DFT results

We ran DFT-r2SCAN on MgP6N12H4 in Cmce and found that its mean Bader charge (Mg) is 1.76 e, its mean Bader charge (P) is 3.66 e, its mean Bader charge (N) is -2.13 e and its mean Bader charge (H) is 0.46 e.

When BaMn2O(PO4)2 in C2 is calculated with r2SCAN+U, the mean Bader charge (Ba) is 1.72 e, the mean Bader charge (Mn) is 1.86 e, the mean Bader charge (P) is 3.86 e and the mean Bader charge (O) is -1.46 e.

We ran DFT-r2SCAN on HfOS in P4/nmm and found that its mean Bader charge (Hf) is 2.51 e, its mean Bader charge (O) is -1.34 e and its mean Bader charge (S) is -1.17 e.

We ran r2SCAN+U+rVV10 on Ag2Mn3Br8 in R-3m and found that its mean Bader charge (Ag) is 0.55 e, its mean Bader charge (Mn) is 1.35 e and its mean Bader charge (Br) is -0.65 e.

When CeNiGa2 in Cmmm is calculated with DFT-r2SCAN, the mean Bader charge (Ce) is 1.47 e, the mean Bader charge (Ni) is -0.66 e and the mean Bader charge (Ga) is -0.40 e.

When Pd4Au2Bi3 in C2/m is calculated with DFT-r2SCAN, the mean Bader charge (Pd) is -0.25 e, the mean Bader charge (Au) is -0.37 e and the mean Bader charge (Bi) is 0.58 e.

We ran r2SCAN+U on K2PbUBr8 in P2/m and found that its mean Bader charge (K) is 0.86 e, its mean Bader charge (Pb) is 1.24 e, its mean Bader charge (U) is 2.28 e and its mean Bader charge (Br) is -0.65 e.

We ran DFT-r2SCAN on Mn6AlSi in P4/mmm and found that its mean Bader charge (Mn) is -0.01 e, its mean Bader charge (Al) is 0.80 e and its mean Bader charge (Si) is -0.75 e.